Calculated properties

At the r2SCAN meta-GGA level, TlPdF3 (space group Pm-3m, No. 221) shows an isochoric specific heat capacity (298 K) of 0.312 J/g·K.